DFT results

r²SCAN gives CdCr₂S₃Se (No. 44) a m(Se) of -0.10 Bohr magnetons. HSE06 gives Ba3Ga3SbSi2O14 (P321) a cell volume per atom of 14.2 Å³/atom. PBEsol gives Mg₂Pb₅S₅Se₂ (No. 8) (-1% uniaxial strain parallel to [010]) a hole effective mass (harmonic mean over directions) of 0.261 m0, an energy difference ΔE with respect to the unstrained lattice of 0.523 meV per atom and an applied uniaxial stress (σ > 0 for tension) of -0.649 GPa. r2SCAN+rVV10 with HSE06 band edges gives a Pb(111)/LaScO₃(001) stack an electron Schottky barrier of 2.41 eV. r²SCAN predicts that wurtzite OZn (No. 186) has a bulk modulus B of 150 GPa. In the lab, it shows a bulk modulus of 139.4 GPa (adiabatic). r²SCAN gives strontium cobalt copper germanide (SrCoCuGe₂) (No. 119) an elastic modulus c11 of 171 GPa, an elastic modulus c12 of 26.4 GPa, an elastic modulus c13 of 52.9 GPa, an elastic modulus c33 of 102 GPa, an elastic modulus c44 of 61.2 GPa and an elastic modulus c66 of 45.5 GPa. DD-RSH-CAM predicts that Ca on Si's site in 3C-SiC (F-43m) has a ZPL of the conduction-band-to-defect transition (initial charge state +1) of 1.47 eV, a relaxation energy E_rel (electron capture, initial charge +1) of 0.47 eV, a mean phonon energy ħω for electron capture at q = +1 of 54 meV, a lower limit of the Huang-Rhys parameter for electron capture at q = +1 of 8.8, a classical electron capture barrier for charge state +1 of 0.52 eV and a peak emission energy Eem for electron capture at charge +1 (if radiative) of 1.00 eV. r²SCAN predicts that lanthanum ruthenium phosphide (La₃Ru₈P₈) (No. 123) has a real permittivity ε′ at 633 nm of 5.6 and an ε″(633 nm) of 14.